First-principles data

Calculations on the 99Ru Mössbauer spectrum of Sr2InRuO6 in C2/m with r2SCAN yield an isomer shift against Ru metal (Ru) of 0.05 mm/s, a quadrupole coupling (Ru) of 0.04 mm/s, a field gradient Vzz (Ru) of 0.49 ×10²¹ V/m² and a field gradient's asymmetry (Ru) of 0.74.
Calculations on SnC in P42/mnm (+1% uniaxial strain along [001]) with r²SCANh yield a computed band gap of 1.72 eV.
With r2SCAN, we obtain for Al2Cu2NbTa in Amm2, orthorhombic a colour CIELAB (L*) of 79, a colour CIELAB (a*) of 0.00, a colour CIELAB (b*) of 4 and a colour CIELAB (C*) of 4.
With r²SCAN+rVV10, we obtain for Cl10NbP in P-1, triclinic a gap slope with pressure of -46.9 meV/GPa, a computed gap slope with log volume of 0.57 eV, a computed least direct gap slope with log volume of 0.57 eV and a hydrostatic bulk modulus of 12.2 GPa.
With r²SCAN+U, we obtain for CrH2O10P3 in P2_1/c, monoclinic an electrons per atom (filled shells, O 2p) of 5.0 and a band centre from the valence band top (filled shells, O 2p) of -3.95 eV.
Calculations on CuIr2Rh2 in P-3m1, trigonal with r2SCAN yield a nearest neighbours (Rh–Cu) of 2.62 Å and a nearest neighbours (Rh–Ir) of 2.69 Å.
Calculations on Ir7Si4Y3 in C2/m, monoclinic with r2SCAN yield a plasma frequency of 2.58 eV, a rms Fermi velocity of 3.48 ×10⁵ m/s, a resistivity times mean free path of 28.8 ×10⁻¹⁶ Ω m², a lowest plasma frequency of 1.75 eV, a highest plasma frequency of 3.16 eV and a resistivity times mean free path along best axis of 21.1 ×10⁻¹⁶ Ω m².
Calculations on Co2FeNi2Pt in Amm2, orthorhombic ((1,1) superlattice) with PET-OMat-S (machine-learned potential) yield a bulk modulus of 178 GPa.
Calculations on anti-CdI2-type tantalum hemicarbide with r²SCAN+rVV10 yield a bulk modulus of 278 GPa.
With r²SCANh, we obtain for BiLa3O6 in R-3, rhombohedral a computed least direct gap of 3.86 eV, a computed band gap with spin-orbit coupling of 3.43 eV, a density of 6.64 g/cm³ and an energy above competing phases of 64 meV/atom.
With r2SCAN, we obtain for wurtzite ZnS in P63mc a mean on site force constant (Zn) of 112 N/m and a mean on site force constant (S) of 157 N/m.
With r2SCAN, we obtain for B6Ba2CaO12 in R-3c, rhombohedral (temperature: 300 K) a frequency below which heat is carried (50%) of 49 cm-1.
Calculations on C7H9NO4S in P-1 with r²SCAN+rVV10 yield an elastic constant (C45) of 1.1 GPa, an elastic constant (C46) of 0.2 GPa and an elastic constant (C56) of -0.5 GPa.
With HSE06, we obtain for C20H22Br2N2O2 in P-1, triclinic a computed least direct gap of 3.32 eV and a computed band gap with spin-orbit coupling of 3.14 eV.
With r2SCAN, we obtain for FeMn2Zr3 in P4/mmm, tetragonal a net magnetic moment of 1.01 μB/atom.
With r2SCAN, we obtain for LaNi9Si3 in C2/m, monoclinic a volume of 12.2 Å³/atom.
With r2SCAN, we obtain for Au3IrSn4Sr2 in P-4m2, tetragonal a width of hyperbolic range of 0.00 eV and a mean interband ε2 from 800 to 2500 nm of 31.
Calculations on SrPdZn in P63/mmc with r2SCAN (remark: metallic, and in good metals electrons carry most of the heat) yield a bulk over shear modulus of 2.56, a longitudinal sound speed of 3.70 km/s, a transverse sound speed of 1.88 km/s, a mean sound speed of 2.10 km/s, a Debye temperature of 217 K and a minimum lattice thermal conductivity of 0.50 W/(m K).
With r²SCAN+rVV10, we obtain for BaSe4Tm2 in Pnma, orthorhombic a mean Bader charge (Ba) of 1.45 e, a mean Bader charge (Tm) of 1.92 e and a mean Bader charge (Se) of -1.32 e.
With r2SCAN, we obtain for a (10-10) slab of BBa3O3P in P6_3/mmc, hexagonal a surface energy of 0.73 J/m2.
Calculations on Mg2IrCu in P4/mmm with r2SCAN yield a unscreened plasma energy of free electrons of 5.49 eV, a least unscreened plasma energy over polarisations of 5.40 eV, a lowest plasmon of 15.44 eV, a plasmonic quality −ε1/ε2 at 633 nm of 0.78, a sunlight absorbed by an opaque piece of 33 % and a daylight through a 10 nm film of 28 %.
Calculations on B2C6Ca in Fmm2, orthorhombic with r2SCAN yield a static dielectric constant of 14.0.
With r2SCAN, we obtain for CuRhSi in P4/nmm, tetragonal a mean Bader basin volume (Rh) of 16.2 Å³, a mean Bader basin volume (Cu) of 10.7 Å³ and a mean Bader basin volume (Si) of 10.8 Å³.
Calculations on N incorporated on the O sublattice in lanthanum orthoantimonate (LaSbO4) in P2_1/c, monoclinic (at (0.26, 0.56, 0.47), Wyckoff 4e, for the growth condition that minimizes the defect's E_f) with r²SCAN with HSE06 band edges yield a formation energy with Fermi level in mid gap of 3.32 eV.